When Rb2LaInTe4 (P2/m) is calculated with WC (remark: doubtful: the gap is so narrow that the bands may be crossed or inverted), the calculated minimum direct energy gap is 0.036 eV.

We ran r²SCAN on Ti4NiZn5 (#123) and found that its real dielectric function ε_1(633 nm) is -0.77 and its Im(ε) at 633 nm is 17.